DFT results

| Formula | Symmetry | Method | Remark | net moment m per formula unit [μ_B] |
|---|---|---|---|---|
| Ag8Cu8Zn8Sn7TcSe32 | C2 | r2SCAN+rVV10 | the magnetic order is undecided | 0.00 |